DFT results

compound; space group; functional; g(EF) [per eV per atom]
Cr5RhIr6; Immm; DFT (r2SCAN); 0.82
Ti2RhZn; P4/mmm, No. 123; DFT (r2SCAN); 0.76
TiPtAl; P6_3/mmc, No. 194; DFT (r2SCAN); 0.48
Ta3W2Mo; P4/mmm, No. 123; DFT (r2SCAN); 0.72
Ac4AuI5; C2/m, No. 12; r²SCAN+rVV10; 0.38
BaCaCu2Zn2; P-3m1, No. 164; DFT (r2SCAN); 0.53
Sc4RuRh2Sn; R-3m; DFT (r2SCAN); 0.37
Ag2SnTe3; Imm2, No. 44; r²SCAN+rVV10; 0.089
TaMo3; Immm; DFT (r2SCAN); 0.43
HfTi2AuC; P4/mmm, No. 123; DFT (r2SCAN); 0.37
PrPdSb; P6_3/mmc, No. 194; DFT (r2SCAN); 0.33
Mg7Zn5; C2/m, No. 12; DFT (r2SCAN); 0.28
CaY2Ag3; P-3m1, No. 164; DFT (r2SCAN); 0.60
Pt9Zn2In; P4/mmm, No. 123; DFT (r2SCAN); 0.79
Sc3Sb2P; Fddd; DFT (r2SCAN); 0.15
Sm2Rh3Ge; R-3m, No. 166; DFT (r2SCAN); 0.52
PaRh2Pt; P4/mmm, No. 123; DFT (r2SCAN); 0.80
Y2RuSi2; P4/mbm, No. 127; DFT (r2SCAN); 0.45
AuInGa2; P2_1/m, No. 11; DFT (r2SCAN); 0.32
Ba2RhPt4Sb3; P-4m2, No. 115; DFT (r2SCAN); 0.58
W2O5; P2/m, No. 10; r²SCAN+U; 0.13
Co4AuSe8; F-43m, No. 216; DFT (r2SCAN); 0.64
SrMg2Sn; P4/nmm, No. 129; DFT (r2SCAN); 0.20
Pu2H2TeSe; P-3m1; DFT (r2SCAN); 0.35